Y2P4O13 (C2221)
functional: r2SCAN
average on-site harmonic force constant for yttrium: 240 N/m
average on-site harmonic force constant for phosphorus: 1046 N/m
average on-site harmonic force constant for oxygen: 381 N/m